First-principles data

Q: What does HSE06 give for BaSrNiPtPb$_6$ [Amm2]?
A: The unit-cell volume is 571.2 Å³, the number of atoms in the cell is 20 and the volume per atom is 28.56 Å³.

Q: What does r²SCAN give for Al$_4$SiC$_4$ [Pnma]?
A: The unit cell volume (36 atoms) is 402.1 Å³.

Task: estimate the r²SCAN+rVV10 result for LiHgAs [Pnma].
Answer: cell volume 246.8 Å³ and number of formula units Z 4

Q: What does GGA-PBE give for AlBAs2 [P3m1]?
A: The unit cell volume is 74.58 Å³, the number of formula units Z is 1 and the volume per atom is 18.65 Å³.

Q: What does rVV10 give for HfZrTiTeS$_5$ [P1]?
A: The cell volume V (Z = 1) is 213.5 Å³.

Task: estimate the MACE-MPA-0 (machine-learned potential) result for Ge$_5$Si [P3m1].
Answer: unit cell volume (Z = 1) 136.7 Å³

Task: estimate the r²SCAN result for Pd$_2$PtAg [R$\bar{3}$m].
Answer: volume of the conventional unit cell (hexagonal axes) 185.9 Å³ and number of atoms in the cell 12

Q: What does HSE06 give for AgYPd$_2$ [P4/mmm]?
A: The conventional cell volume (Z = 1) is 74.35 Å³.

Q: What does r²SCAN+rVV10 give for AgGeSiTe4 [Pbcm]?
A: The volume of the unit cell is 1780 Å³ and the number of formula units Z is 8.

Q: What does r²SCAN give for Zr3Rh2Ga4 [P-6]?
A: The volume of the unit cell is 154.8 Å³ and the number of formula units Z is 1.

Task: estimate the r²SCAN result for double perovskite LiLa$_2$ReO$_6$.
Answer: unit-cell volume (Z = 2) 250.0 Å³ and volume per atom 12.50 Å³

Q: What does rVV10 give for α-SnSe [Pnma]?
A: The unit-cell volume is 231.0 Å³, the number of atoms in the cell is 8 and the volume per atom is 28.88 Å³.